First-principles data

[r2SCAN] Ta3GeC [Pnma]: unit cell volume (Z = 4) = 292.6 Å³, volume per atom = 14.63 Å³
[MACE-MPA-0 (machine-learned potential)] MnFe3PtNi3 [Imm2]: unit cell volume = 195.9 Å³, number of atoms in the cell = 16, volume per atom = 12.24 Å³
[PET-MAD-S 1.6 (machine-learned potential)] Ga5AsSb4 [I-4m2, no. 119]: unit cell volume = 552.7 Å³, number of formula units Z = 2, volume per atom = 27.63 Å³
[r2SCAN] CeTa3Se6 [P6322, no. 182]: unit cell volume (Z = 2) = 477.2 Å³, volume per atom = 23.86 Å³
[r2SCAN] CaMg4GeSb2 [R-3m, no. 166]: unit cell volume (hexagonal axes, Z = 3) = 619.9 Å³, volume per atom = 25.83 Å³
[EAM (force field)] TiTaMo4 [Amm2, no. 38]: unit cell volume (12 atoms) = 194.6 Å³
[BEEF-vdW] hcp erbium: unit cell volume (2 atoms) = 61.48 Å³
[r2SCAN] Fr3Na(O2)4 [I-42m, no. 121]: unit cell volume = 544.6 Å³, number of atoms in the cell = 24, volume per atom = 22.69 Å³